According to r2SCAN+rVV10, InNb<sub>4</sub>Te<sub>8</sub> [Imm2] has a m*<sub>DOS</sub> (electrons) of 0.80 m_e, a N<sub>c</sub> at 300 K of 1.8e+19 per cm³, a ΔE to next CB (same spin) of 0.35 eV, a spin splitting between the conduction band edges of 0.12 eV, a hole eff. mass of 2.6 m_e and an effective hole mass for density of states calculations of 2.7 m_e.

At the r²SCAN level, TiNbSbO<sub>6</sub> [P-1] shows a m*<sub>DOS</sub> (electrons) of 5.2 m_e, a N<sub>c</sub> at 300 K of 3e+20 per cm³, a CB1–CB2 separation of 0.01 eV, a hole eff. mass of 1.3 m_e, an effective hole mass for density of states calculations of 2.6 m_e and an effective density of states in the valence band at 300 K of 1e+20 per cm³.

At the r2SCAN+rVV10 level, (XeF<sub>2</sub>)(IF<sub>5</sub>) [I4/m] shows a m*<sub>DOS</sub> (electrons) of 7.1 m_e, a N<sub>c</sub> at 300 K of 4.8e+20 per cm³, a CB1–CB2 separation of 0.30 eV, a hole eff. mass of 3.1 m_e, an effective hole mass for density of states calculations of 2.8 m_e and an effective density of states in the valence band at 300 K of 1.2e+20 per cm³.

According to r2SCAN+rVV10, NaGdTeS [R3m] has a m*<sub>DOS</sub> (electrons) of 1.7 m_e, a N<sub>c</sub> at 300 K of 5.6e+19 per cm³, a ΔE to next CB (same spin) of 0.00 eV, a hole eff. mass of 0.76 m_e, an effective hole mass for density of states calculations of 1.7 m_e and an effective density of states in the valence band at 300 K of 5.5e+19 per cm³.

According to r2SCAN+U+rVV10, SrMnInCl<sub>5</sub> [C2/c] has a m*<sub>DOS</sub> (electrons) of 4.2 m_e, a N<sub>c</sub> at 300 K of 2.2e+20 per cm³, a ΔE to next CB (same spin) of 0.12 eV, a hole eff. mass of 6.0 m_e, an effective hole mass for density of states calculations of 5.3 m_e and an effective density of states in the valence band at 300 K of 3.1e+20 per cm³.

According to r2SCAN+rVV10, TaOF<sub>3</sub> (tantalum oxide trifluoride) [P4<sub>2</sub>/mnm] has a m*<sub>DOS</sub> (electrons) of 2.1 m_e, a N<sub>c</sub> at 300 K of 7.6e+19 per cm³, a CB1–CB2 separation of 0.00 eV, a hole eff. mass of 1.8 m_e, an effective hole mass for density of states calculations of 16 m_e and an effective density of states in the valence band at 300 K of 1.5e+21 per cm³.

According to r2SCAN+U+rVV10, FeTeCl7 [P1] has a m*<sub>DOS</sub> (electrons) of 11 m_e, a N<sub>c</sub> at 300 K of 8.9e+20 per cm³, a ΔE to next CB (same spin) of 0.02 eV, a spin splitting between the conduction band edges of 0.04 eV, a hole eff. mass of 4.4 m_e and an effective hole mass for density of states calculations of 6.1 m_e.

At the r²SCAN level, KAc(SO4)2 [P-1] shows a m*<sub>DOS</sub> (electrons) of 0.52 m_e, a N<sub>c</sub> at 300 K of 9.3e+18 per cm³, a CB1–CB2 separation of 0.47 eV, a hole eff. mass of 13 m_e, an effective hole mass for density of states calculations of 13 m_e and an effective density of states in the valence band at 300 K of 1.1e+21 per cm³.

At the r2SCAN+rVV10 level, Rb<sub>3</sub>Np<sub>2</sub>PuSe<sub>6</sub> [C2/m] shows a m*<sub>DOS</sub> (electrons) of 7.9 m_e, a N<sub>c</sub> at 300 K of 5.5e+20 per cm³, a ΔE to next CB (same spin) of 0.05 eV, a spin splitting between the conduction band edges of 0.82 eV, a hole eff. mass of 2.0 m_e and an effective hole mass for density of states calculations of 4.5 m_e.

At the r2SCAN+rVV10 level, K<sub>3</sub>Ac<sub>3</sub>ZrS<sub>8</sub> [R-3m] shows a m*<sub>DOS</sub> (electrons) of 0.89 m_e, a N<sub>c</sub> at 300 K of 2.1e+19 per cm³, a CB1–CB2 separation of 0.29 eV, a hole eff. mass of 2.9 m_e, an effective hole mass for density of states calculations of 5.9 m_e and an effective density of states in the valence band at 300 K of 3.6e+20 per cm³.

According to r2SCAN+U+rVV10, Ni(CH<sub>3</sub>O<sub>2</sub>N<sub>2</sub>)<sub>2</sub>·2H<sub>2</sub>O [C2/c] has a m*<sub>DOS</sub> (electrons) of 12 m_e, a N<sub>c</sub> at 300 K of 1e+21 per cm³, a ΔE to next CB (same spin) of 0.08 eV, an effective hole mass for density of states calculations of 17 m_e, an effective density of states in the valence band at 300 K of 1.8e+21 per cm³ and a spacing between the uppermost valence band and the next one of like spin of 0.27 eV.

According to r2SCAN+rVV10, C<sub>8</sub>H<sub>8</sub>N<sub>2</sub>O<sub>4</sub> [P-1] has a m*<sub>DOS</sub> (electrons) of 4.3 m_e, a N<sub>c</sub> at 300 K of 2.3e+20 per cm³, a CB1–CB2 separation of 0.36 eV, a hole eff. mass of 17 m_e, an effective hole mass for density of states calculations of 14 m_e and an effective density of states in the valence band at 300 K of 1.3e+21 per cm³.

According to r2SCAN+rVV10, KTlSn<sub>2</sub>Br<sub>6</sub> [R3] has a m*<sub>DOS</sub> (electrons) of 4.6 m_e, a N<sub>c</sub> at 300 K of 2.4e+20 per cm³, a CB1–CB2 separation of 0.00 eV, a hole eff. mass of 0.98 m_e, an effective hole mass for density of states calculations of 0.93 m_e and an effective density of states in the valence band at 300 K of 2.2e+19 per cm³.

At the r²SCAN level, LiMoO<sub>2</sub>(AsO<sub>4</sub>) [P2<sub>1</sub>] shows a m*<sub>DOS</sub> (electrons) of 2.5 m_e, a N<sub>c</sub> at 300 K of 9.8e+19 per cm³, a CB1–CB2 separation of 0.15 eV, a hole eff. mass of 2.6 m_e, an effective hole mass for density of states calculations of 4.0 m_e and an effective density of states in the valence band at 300 K of 2e+20 per cm³.

At the r2SCAN+rVV10 level, C<sub>8</sub>H<sub>10</sub>N<sub>16</sub>O<sub>5</sub> [C2/c] shows a m*<sub>DOS</sub> (electrons) of 7.1 m_e, a N<sub>c</sub> at 300 K of 4.7e+20 per cm³, a CB1–CB2 separation of 0.00 eV, a hole eff. mass of 12 m_e, an effective hole mass for density of states calculations of 12 m_e and an effective density of states in the valence band at 300 K of 1.1e+21 per cm³.

According to r²SCAN, HfZrSi<sub>2</sub>O<sub>8</sub> [I-4m2] has a m*<sub>DOS</sub> (electrons) of 6.5 m_e, a N<sub>c</sub> at 300 K of 4.2e+20 per cm³, a CB1–CB2 separation of 0.50 eV, a hole eff. mass of 2.4 m_e, an effective hole mass for density of states calculations of 3.5 m_e and an effective density of states in the valence band at 300 K of 1.6e+20 per cm³.

According to r2SCAN+U, Sr<sub>4</sub>Fe<sub>3</sub>MoO<sub>12</sub> [Im-3m] has a m*<sub>DOS</sub> (electrons) of 1.2 m_e, a N<sub>c</sub> at 300 K of 3.4e+19 per cm³, a ΔE to next CB (same spin) of 1.16 eV, a hole eff. mass of 0.96 m_e, an effective hole mass for density of states calculations of 3.3 m_e and an effective density of states in the valence band at 300 K of 1.5e+20 per cm³.

At the r2SCAN+rVV10 level, HfS<sub>2</sub> (hafnium(IV) sulfide) [R-3m] shows a m*<sub>DOS</sub> (electrons) of 1.8 m_e, a N<sub>c</sub> at 300 K of 6.1e+19 per cm³, a CB1–CB2 separation of 0.17 eV, a hole eff. mass of 0.85 m_e, an effective hole mass for density of states calculations of 3.0 m_e and an effective density of states in the valence band at 300 K of 1.3e+20 per cm³.

According to r2SCAN+rVV10, Tl4IBr3 [Cmmm] has a m*<sub>DOS</sub> (electrons) of 0.51 m_e, a N<sub>c</sub> at 300 K of 9e+18 per cm³, a CB1–CB2 separation of 0.23 eV, a hole eff. mass of 0.40 m_e, an effective hole mass for density of states calculations of 0.53 m_e and an effective density of states in the valence band at 300 K of 9.7e+18 per cm³.

According to r²SCAN, La<sub>3</sub>NpO<sub>6</sub>Cl<sub>3</sub> [P6<sub>3</sub>/m] has a m*<sub>DOS</sub> (electrons) of 4.4 m_e, a N<sub>c</sub> at 300 K of 2.3e+20 per cm³, a ΔE to next CB (same spin) of 0.21 eV, a hole eff. mass of 9.1 m_e, an effective hole mass for density of states calculations of 8.2 m_e and an effective density of states in the valence band at 300 K of 5.9e+20 per cm³.

According to r2SCAN+rVV10, HgH<sub>4</sub>TeO<sub>6</sub> [Pna2<sub>1</sub>] has a m*<sub>DOS</sub> (electrons) of 0.49 m_e, a N<sub>c</sub> at 300 K of 8.5e+18 per cm³, a CB1–CB2 separation of 1.08 eV, a hole eff. mass of 5.4 m_e, an effective hole mass for density of states calculations of 6.9 m_e and an effective density of states in the valence band at 300 K of 4.5e+20 per cm³.

According to r2SCAN+U+rVV10, CsKMoBr<sub>6</sub> [P312] has a m*<sub>DOS</sub> (electrons) of 3.9 m_e, a N<sub>c</sub> at 300 K of 1.9e+20 per cm³, a ΔE to next CB (same spin) of 1.38 eV, a hole eff. mass of 17 m_e, an effective hole mass for density of states calculations of 13 m_e and an effective density of states in the valence band at 300 K of 1.1e+21 per cm³.

At the r2SCAN+rVV10 level, ZnTlSb [Pnma] shows a m*<sub>DOS</sub> (electrons) of 0.66 m_e, a N<sub>c</sub> at 300 K of 1.3e+19 per cm³, a CB1–CB2 separation of 0.00 eV, a hole eff. mass of 0.29 m_e, an effective hole mass for density of states calculations of 1.0 m_e and an effective density of states in the valence band at 300 K of 2.6e+19 per cm³.

According to r2SCAN+rVV10, ordered KBr<sub>0.625</sub>Cl<sub>0.375</sub> [R-3m] has a m*<sub>DOS</sub> (electrons) of 0.40 m_e, a N<sub>c</sub> at 300 K of 6.5e+18 per cm³, a CB1–CB2 separation of 1.10 eV, a hole eff. mass of 4.6 m_e, an effective hole mass for density of states calculations of 6.2 m_e and an effective density of states in the valence band at 300 K of 3.9e+20 per cm³.

At the r2SCAN+rVV10 level, C<sub>17</sub>H<sub>15</sub>NNiO<sub>5</sub>S [P-1] shows a m*<sub>DOS</sub> (electrons) of 18 m_e, a N<sub>c</sub> at 300 K of 1.9e+21 per cm³, a ΔE to next CB (same spin) of 1.01 eV, an effective hole mass for density of states calculations of 15 m_e, an effective density of states in the valence band at 300 K of 1.5e+21 per cm³ and a spacing between the uppermost valence band and the next one of like spin of 0.12 eV.

At the r2SCAN+rVV10 level, Rb2NbCl5F [I4mm] shows a m*<sub>DOS</sub> (electrons) of 4.0 m_e, a N<sub>c</sub> at 300 K of 2e+20 per cm³, a ΔE to next CB (same spin) of 0.03 eV, a hole eff. mass of 48 m_e, an effective hole mass for density of states calculations of 14 m_e and an effective density of states in the valence band at 300 K of 1.3e+21 per cm³.

According to r2SCAN+rVV10, FrAgPS<sub>3</sub> [C2/m] has a m*<sub>DOS</sub> (electrons) of 1.0 m_e, a N<sub>c</sub> at 300 K of 2.5e+19 per cm³, a CB1–CB2 separation of 0.60 eV, a hole eff. mass of 2.2 m_e, an effective hole mass for density of states calculations of 2.5 m_e and an effective density of states in the valence band at 300 K of 1e+20 per cm³.

According to r²SCAN, SrZn2N2 [C2/m] has a m*<sub>DOS</sub> (electrons) of 0.14 m_e, a N<sub>c</sub> at 300 K of 1.4e+18 per cm³, a CB1–CB2 separation of 2.12 eV, a hole eff. mass of 0.75 m_e, an effective hole mass for density of states calculations of 0.93 m_e and an effective density of states in the valence band at 300 K of 2.3e+19 per cm³.

According to r2SCAN+rVV10, C<sub>5</sub>H<sub>11</sub>N<sub>3</sub>S [P2<sub>1</sub>/c] has a m*<sub>DOS</sub> (electrons) of 2.5 m_e, a N<sub>c</sub> at 300 K of 9.9e+19 per cm³, a CB1–CB2 separation of 0.17 eV, a hole eff. mass of 4.7 m_e, an effective hole mass for density of states calculations of 6.4 m_e and an effective density of states in the valence band at 300 K of 4.1e+20 per cm³.

At the r²SCAN level, LaMnN<sub>3</sub> [P-1] shows a m*<sub>DOS</sub> (electrons) of 1.6 m_e, a N<sub>c</sub> at 300 K of 4.9e+19 per cm³, a ΔE to next CB (same spin) of 0.55 eV, a hole eff. mass of 2.0 m_e, an effective hole mass for density of states calculations of 5.3 m_e and an effective density of states in the valence band at 300 K of 3e+20 per cm³.

At the r2SCAN+rVV10 level, Na2TeI6 [R-3] shows a m*<sub>DOS</sub> (electrons) of 6.0 m_e, a N<sub>c</sub> at 300 K of 3.7e+20 per cm³, a CB1–CB2 separation of 0.00 eV, a hole eff. mass of 2.2 m_e, an effective hole mass for density of states calculations of 4.9 m_e and an effective density of states in the valence band at 300 K of 2.7e+20 per cm³.

According to r2SCAN+rVV10, C2H8BrN [C2/c] has a m*<sub>DOS</sub> (electrons) of 1.0 m_e, a N<sub>c</sub> at 300 K of 2.6e+19 per cm³, a CB1–CB2 separation of 0.25 eV, a hole eff. mass of 3.0 m_e, an effective hole mass for density of states calculations of 3.4 m_e and an effective density of states in the valence band at 300 K of 1.6e+20 per cm³.